Computed values

We ran HSE on Sc2GeTe (space group P3m1) (P3m1 order with 25% unlike pairs) (remark: doubtful: it includes the strain energy of another functional's geometry) and found that its energy relative to the ordered P63/mmc structure is 157.6 meV atom⁻¹.